At the PBE0 level, Al3 In1 Sb4 (space group P3m1) shows a lowest optical phonon at the zone centre (negative if imaginary) of 35.94 cm⁻¹.
At the PET-OMAD-S (machine-learned potential) level, Al1 Ga1 N2 (space group R-3m) (at a pressure of 6 GPa) shows a lowest optical phonon at the zone centre (negative if imaginary) of 143.7 cm⁻¹, a mean lattice thermal conductivity at 300 K of 16.14 W/(m K), a lattice thermal conductivity across the c axis at 300 K of 17.75 W/(m K), a lattice thermal conductivity along the c axis at 300 K of 12.94 W/(m K) and a mean lattice thermal conductivity at 300 K with a single isotope of each element of 16.24 W/(m K).
According to DFT-PBEsol, As6 Ba1 Mg8 (space group R-3) has a lowest optical phonon at the zone centre (negative if imaginary) of 73.21 cm⁻¹.
At the rVV10 level, Ga5 In1 Se3 Te3 (space group Cm) (under uniaxial strain of -2% in the [010] direction) shows a lowest optical phonon at the zone centre (negative if imaginary) of 40.45 cm⁻¹.
At the DFT-PBEsol level, In7Zn2 (space group P-31m) (on the lattice of In7Pb2) shows a lowest optical phonon at the zone centre (negative if imaginary) of -26.30 cm⁻¹.
At the rVV10 level, C4H16Cl4FeN2 (space group P21/c) (at a pressure of 1 GPa) shows a lowest optical phonon at the zone centre (negative if imaginary) of 35.02 cm⁻¹.
According to DFT-PBEsol, Mo1 Si2 Ti3 (space group Cmmm) has a lowest optical phonon at the zone centre (negative if imaginary) of 163.2 cm⁻¹.
According to DFT-PBEsol, K2 Na1 O4 P1 (space group I-4) has a lowest optical phonon at the zone centre (negative if imaginary) of 15.65 cm⁻¹, a mean electronic relative permittivity of 2.434, a long-wavelength refractive index (mean over directions) of 1.560 and a birefringence (extraordinary less ordinary index) of 0.001.